Simulation summary

Calculations on Ti6BBi2 (P-62m) with r2SCAN meta-GGA yield a 3d orbital population per Ti atom (occupied states) of 3.0, an occupied Ti 3d band centre relative to EF of -1.56 eV, a 2p orbital population per B atom (occupied states) of 2.8, an occupied B 2p band centre relative to EF of -2.69 eV, a 6s orbital population per Bi atom (occupied states) of 1.6 and an occupied Bi 6s band centre relative to EF of -12.10 eV.
Calculations on SnZnCu2Te3Se (Cm) with r2SCAN+rVV10 yield a 5p orbital population per Sn atom (occupied states) of 2.2, a 5s orbital population per Te atom (occupied states) of 1.8, an occupied Te 5s band centre relative to EF of -11.87 eV, a 5p orbital population per Te atom (occupied states) of 4.6, an occupied Te 5p band centre relative to EF of -3.33 eV and a 4p orbital population per Se atom (occupied states) of 4.8.
Calculations on Zn2HgRb2Cl6 (P-1) with r2SCAN+rVV10 yield a 4p orbital population per Rb atom (occupied states) of 6.0, a DOS-weighted average of E − E_VBM over occupied Rb 4p states of -9.27 eV, a 5d orbital population per Hg atom (occupied states) of 10, a DOS-weighted average of E − E_VBM over occupied Hg 5d states of -4.14 eV, a 3d orbital population per Zn atom (occupied states) of 10 and a DOS-weighted average of E − E_VBM over occupied Zn 3d states of -5.67 eV.
With r2SCAN+rVV10, we obtain for AgKRbI3 (P21/m) a 5p orbital population per I atom (occupied states) of 5.6 and a DOS-weighted average of E − E_VBM over occupied I 5p states of -1.06 eV.
With r2SCAN+rVV10, we obtain for LaPuNI2Br (C2/m) a 5d orbital population per La atom (occupied states) of 1.4, a DOS-weighted average of E − E_VBM over occupied La 5d states of -3.17 eV, a 4f orbital population per La atom (occupied states) of 0.2, a DOS-weighted average of E − E_VBM over occupied La 4f states of -2.40 eV, a 6d orbital population per Pu atom (occupied states) of 1.6 and a DOS-weighted average of E − E_VBM over occupied Pu 6d states of -3.34 eV.
With r2SCAN meta-GGA, we obtain for Y2SrSi2S8 (Cc) a 4d orbital population per Y atom (occupied states) of 1.6, a 3p orbital population per Si atom (occupied states) of 2.2, a 3p orbital population per S atom (occupied states) of 4.8 and a DOS-weighted average of E − E_VBM over occupied S 3p states of -2.11 eV.
Calculations on C9H15N5O3 (P-1) with r2SCAN+rVV10 yield a 2p orbital population per C atom (occupied states) of 2.6, a DOS-weighted average of E − E_VBM over occupied C 2p states of -6.06 eV, a 1s orbital population per H atom (occupied states) of 0.6, a DOS-weighted average of E − E_VBM over occupied H 1s states of -6.25 eV, a 2p orbital population per O atom (occupied states) of 4.7 and a DOS-weighted average of E − E_VBM over occupied O 2p states of -4.08 eV.
With r2SCAN+rVV10, we obtain for PbBaCs2Br6 (P21/c) a 5p orbital population per Cs atom (occupied states) of 6.0, a DOS-weighted average of E − E_VBM over occupied Cs 5p states of -6.82 eV, a 5p orbital population per Ba atom (occupied states) of 6.0, a DOS-weighted average of E − E_VBM over occupied Ba 5p states of -11.39 eV, a 6s orbital population per Pb atom (occupied states) of 2.0 and a DOS-weighted average of E − E_VBM over occupied Pb 6s states of -6.08 eV.
With r2SCAN+rVV10, we obtain for Bi3Pd4Sr2Sb (P-4m2) a 5s orbital population per Sb atom (occupied states) of 1.7, an occupied Sb 5s band centre relative to EF of -9.48 eV, a 5p orbital population per Sb atom (occupied states) of 3.7 and an occupied Sb 5p band centre relative to EF of -3.24 eV.
With r2SCAN+rVV10, we obtain for AgTeO2F (P21/m) a 4d orbital population per Ag atom (occupied states) of 9.9, a DOS-weighted average of E − E_VBM over occupied Ag 4d states of -1.25 eV, a 5s orbital population per Te atom (occupied states) of 1.4, a DOS-weighted average of E − E_VBM over occupied Te 5s states of -9.19 eV, a 5p orbital population per Te atom (occupied states) of 1.9 and a DOS-weighted average of E − E_VBM over occupied Te 5p states of -5.28 eV.
With r2SCAN meta-GGA, we obtain for Ca3Mg4In4 (Immm) a 5s orbital population per In atom (occupied states) of 1.6, an occupied In 5s band centre relative to EF of -5.47 eV, a 5p orbital population per In atom (occupied states) of 3.4 and an occupied In 5p band centre relative to EF of -1.58 eV.
With r2SCAN meta-GGA, we obtain for GaPdLa (P-62m) a 4s orbital population per Ga atom (occupied states) of 1.2, an occupied Ga 4s band centre relative to EF of -6.11 eV, a 4p orbital population per Ga atom (occupied states) of 2.1 and an occupied Ga 4p band centre relative to EF of -2.26 eV.
With r2SCAN+rVV10, we obtain for IrLiCs2Br6 (P-3m1) a 5p orbital population per Cs atom (occupied states) of 6.0, a DOS-weighted average of E − E_VBM over occupied Cs 5p states of -7.53 eV, a 5d orbital population per Ir atom (occupied states) of 7.6, a DOS-weighted average of E − E_VBM over occupied Ir 5d states of -2.09 eV, a 4p orbital population per Br atom (occupied states) of 5.5 and a DOS-weighted average of E − E_VBM over occupied Br 4p states of -2.49 eV.
With r2SCAN meta-GGA, we obtain for Mg2Pt4In3 (Cmce) a 5d orbital population per Pt atom (occupied states) of 9.2, an occupied Pt 5d band centre relative to EF of -3.33 eV, a 5s orbital population per In atom (occupied states) of 1.2, an occupied In 5s band centre relative to EF of -6.42 eV, a 5p orbital population per In atom (occupied states) of 2.3 and an occupied In 5p band centre relative to EF of -3.78 eV.
Calculations on TcCdO4Br (C2/m) with r2SCAN meta-GGA yield a 4d orbital population per Cd atom (occupied states) of 9.9, a DOS-weighted average of E − E_VBM over occupied Cd 4d states of -7.04 eV, a 4d orbital population per Tc atom (occupied states) of 4.2, a DOS-weighted average of E − E_VBM over occupied Tc 4d states of -5.70 eV, a 2p orbital population per O atom (occupied states) of 4.7 and a DOS-weighted average of E − E_VBM over occupied O 2p states of -3.44 eV.
With r2SCAN meta-GGA, we obtain for Ga3Ni2La5 (Cmcm) a 5d orbital population per La atom (occupied states) of 2.2, an occupied La 5d band centre relative to EF of -1.66 eV, a 4f orbital population per La atom (occupied states) of 0.2, an occupied La 4f band centre relative to EF of -1.18 eV, a 3d orbital population per Ni atom (occupied states) of 8.8 and an occupied Ni 3d band centre relative to EF of -2.04 eV.